SevenNet-l3i5 (machine-learned potential) predicts that cubic LiScPtSi (F-43m) has a volume of 15 Å³/atom.